Computed values

Q: What does LAK give for K2NiF4-type Sr2HfO4?
A: The volume of the conventional unit cell is 215.9 Å³ and the number of formula units Z is 2.

Q: What does DFT (r2SCAN) give for SrPd2Al2 [I4/mmm, tetragonal]?
A: The volume of the conventional unit cell (10 atoms) is 205.8 Å³ and the volume per atom is 20.58 Å³.